{"compound": "TiRh4Zn2Ge", "space_group": "P4/mmm, tetragonal", "method": "r²SCAN", "field gradient Vzz (Ti) [×10²¹ V/m²]": 0.42, "field gradient's asymmetry (Ti)": 0.00, "quadrupole coupling size (Ti) [MHz]": 2.48, "highest NQR line (Ti) [MHz]": 0.532, "field gradient Vzz (Rh) [×10²¹ V/m²]": 1.77, "field gradient's asymmetry (Rh)": 0.94}
{"compound": "BaCaGeO4", "space_group": "P21/m, monoclinic", "method": "r²SCAN", "field gradient Vzz (Ba) [×10²¹ V/m²]": -14.6, "field gradient's asymmetry (Ba)": 0.16, "quadrupole coupling size (Ba) [MHz]": 83.1, "highest NQR line (Ba) [MHz]": 41.7, "field gradient Vzz (Ca) [×10²¹ V/m²]": -2.14, "field gradient's asymmetry (Ca)": 0.55}
{"compound": "Ag2FeGeS4", "space_group": "I-4, tetragonal", "method": "r²SCAN", "field gradient Vzz (S) [×10²¹ V/m²]": 12.4, "field gradient's asymmetry (S)": 0.11, "quadrupole coupling size (S) [MHz]": 20.8, "highest NQR line (S) [MHz]": 10.4}
{"compound": "Zr5PdZn4", "space_group": "P4/mmm, tetragonal", "method": "r²SCAN", "field gradient Vzz (Pd) [×10²¹ V/m²]": -6.96, "field gradient's asymmetry (Pd)": 0.00, "quadrupole coupling size (Pd) [MHz]": 111, "highest NQR line (Pd) [MHz]": 33.3}
{"compound": "TaNbMoRh", "space_group": "P4mm", "method": "r²SCAN", "field gradient Vzz (Ta) [×10²¹ V/m²]": 3.02, "field gradient's asymmetry (Ta)": 0.00, "quadrupole coupling size (Ta) [MHz]": 231, "highest NQR line (Ta) [MHz]": 49.5, "field gradient Vzz (Nb) [×10²¹ V/m²]": 1.38, "field gradient's asymmetry (Nb)": 0.00}
{"compound": "C12H12Cu2O4S4", "space_group": "P21/c, monoclinic", "method": "r2SCAN+rVV10", "field gradient Vzz (Cu) [×10²¹ V/m²]": 1.95, "field gradient's asymmetry (Cu)": 0.96, "quadrupole coupling size (Cu) [MHz]": 10.4, "highest NQR line (Cu) [MHz]": 5.92}
{"compound": "HfAu6Zn5", "space_group": "P2/m, monoclinic", "method": "r²SCAN", "field gradient Vzz (Hf) [×10²¹ V/m²]": -5.02, "field gradient's asymmetry (Hf)": 0.51, "quadrupole coupling size (Hf) [MHz]": 409, "highest NQR line (Hf) [MHz]": 85.2}
{"compound": "BaMnCl6", "space_group": "C2/c", "method": "r2SCAN+U+rVV10", "field gradient Vzz (Ba) [×10²¹ V/m²]": -2.68, "field gradient's asymmetry (Ba)": 0.14, "quadrupole coupling size (Ba) [MHz]": 15.3, "highest NQR line (Ba) [MHz]": 7.67, "field gradient Vzz (Mn) [×10²¹ V/m²]": -1.96, "field gradient's asymmetry (Mn)": 0.12}
{"compound": "Rb4PoO", "space_group": "Cmcm", "method": "r2SCAN+rVV10", "field gradient Vzz (Po) [×10²¹ V/m²]": -9.00, "field gradient's asymmetry (Po)": 0.87, "field gradient Vzz (O) [×10²¹ V/m²]": 2.07, "field gradient's asymmetry (O)": 0.60, "quadrupole coupling size (O) [MHz]": 1.28, "highest NQR line (O) [MHz]": 0.362}
{"compound": "Th2Al2C3", "space_group": "Pnnm", "method": "r²SCAN", "field gradient Vzz (Th) [×10²¹ V/m²]": -37.9, "field gradient's asymmetry (Th)": 0.46, "quadrupole coupling size (Th) [MHz]": 2851, "highest NQR line (Th) [MHz]": 823, "field gradient Vzz (Al) [×10²¹ V/m²]": -1.18, "field gradient's asymmetry (Al)": 0.22}
{"compound": "FrTl4F5", "space_group": "C2/m", "method": "r²SCAN", "field gradient Vzz (Fr) [×10²¹ V/m²]": -12.3, "field gradient's asymmetry (Fr)": 0.57}
{"compound": "TiVPt2", "space_group": "P4/mmm", "method": "r²SCAN", "field gradient Vzz (Ti) [×10²¹ V/m²]": 0.19, "field gradient's asymmetry (Ti)": 0.94, "quadrupole coupling size (Ti) [MHz]": 1.13, "highest NQR line (Ti) [MHz]": 0.220, "field gradient Vzz (V) [×10²¹ V/m²]": -2.55, "field gradient's asymmetry (V)": 0.30}